Computed values

compound  space group  functional  remark  result
MgGa2HfO6  R3, no. 146  MN15  -  volume of the unit cell (hexagonal axes, 30 atoms) 312.0 Å³
Ba3MnRu2O9  P-3m1, no. 164  r2SCAN+U  -  unit cell volume (Z = 1) 199.3 Å³
Hf8Ti15TaO48  Cm, no. 8  DFT (r2SCAN)  -  unit cell volume 1659 Å³; number of formula units Z 2
corundum-type Ti2O3  R-3c, no. 167  DFT (r2SCAN)  -  unit cell volume (hexagonal axes, Z = 6) 309.4 Å³
ScW4B  Pmmn, no. 59  DFT (r2SCAN)  -  unit-cell volume 1108 Å³; number of formula units Z 12; volume per atom 15.39 Å³
NbWSi4  Amm2, no. 38  PET-OMAD-S (machine-learned potential)  -  conventional cell volume 168.5 Å³; number of atoms in the cell 12
MoCo2Pt  P4/mmm, no. 123  DFT-PBEsol  -  unit-cell volume 49.78 Å³; number of atoms in the cell 4; volume per atom 12.45 Å³
NaSr2AlAs3  C2/m, no. 12  r2SCAN+rVV10  -  unit-cell volume (56 atoms) 1436 Å³
Ba2HfO4  I4/mmm, no. 139  hybrid DFT (HSE06)  -  unit cell volume 231.1 Å³; number of formula units Z 2
Fe2HfSe4  C2/m, no. 12  r2SCAN+rVV10  -  unit cell volume (Z = 2) 319.8 Å³; volume per atom 22.84 Å³
Bi2Te  P4/nmm, no. 129  rev-vdW-DF2  -  volume of the unit cell (Z = 2) 189.3 Å³; volume per atom 31.55 Å³
SbO(AsO4)  P4/n, no. 85  r2SCAN+rVV10  -  conventional cell volume (14 atoms) 161.4 Å³; volume per atom 11.53 Å³
delta-WN  -  optB88-vdW  -  cell volume V (2 atoms) 20.91 Å³
Cd2SSe  Cm  DFT-PBE  -  unit cell volume (8 atoms) 223.4 Å³
MnCrCl4  Fdd2, no. 43  r2SCAN+U+rVV10  -  unit cell volume (Z = 8) 1059 Å³; volume per atom 22.07 Å³
Ba2PbCaSe3S  P1  DFT-PBEsol  -  unit-cell volume (16 atoms) 481.4 Å³; volume per atom 30.09 Å³
Ta5Ni  Cmmm, no. 65  PET-OMat-S (machine-learned potential)  -  cell volume 204.6 Å³; number of formula units Z 2
KSbSe2  P-1, no. 2  PBE0  -  unit cell volume 539.2 Å³; number of formula units Z 4
MgNi4ZnP2  Pm, no. 6  DFT (r2SCAN)  -  conventional cell volume 101.3 Å³; number of atoms in the cell 8
Pd3PtNi4Ge2Si2  I4mm, no. 107  MACE-MPA-0 (machine-learned potential)  -  conventional cell volume 321.1 Å³; number of atoms in the cell 24; volume per atom 13.38 Å³
Cr3Pt2Au3  Cmmm, no. 65  r2SCAN+rVV10  not the ground state  unit-cell volume (Z = 2) 253.2 Å³
SnSe  P63/mmc, no. 194  DFT (LDA)  -  unit cell volume (4 atoms) 102.2 Å³
NaLu2AgO4  P-3m1, no. 164  DFT (r2SCAN)  -  unit cell volume 114.3 Å³; number of formula units Z 1
Sr2In6Pb  P-3m1, no. 164  r2SCAN+rVV10+SOC  -  unit cell volume (9 atoms) 259.5 Å³
zinc-blende GaSb  F-43m  PET-MAD-S 1.6 (machine-learned potential)  -  cell volume 231.3 Å³; number of formula units Z 4; volume per atom 28.92 Å³
Ca2Mg17  R-3m, no. 166  DFT-PBEsol  -  cell volume V (hexagonal axes) 1407 Å³; number of formula units Z 3
HfTiN2  P4/mmm  DFT-PBE  -  conventional cell volume 43.06 Å³; number of formula units Z 1
ScZrVMn  Pmmm, no. 47  DFT-PBE  not the ground state  unit cell volume 72.15 Å³; number of formula units Z 1
C20H20N2O8Zn  P-1, no. 2  r2SCAN+rVV10  -  unit-cell volume 444.2 Å³; number of atoms in the cell 51
CaAgO2  Cmme, no. 67  MACE-MPA-0 (machine-learned potential)  -  cell volume V 221.0 Å³; number of formula units Z 4
CsCu5AuP2  P4/mmm, no. 123  DFT (r2SCAN)  -  unit cell volume 169.7 Å³; number of atoms in the cell 9
Mn2FeTaO6  R3, no. 146  r2SCAN+U  -  conventional cell volume (hexagonal axes) 339.6 Å³; number of atoms in the cell 30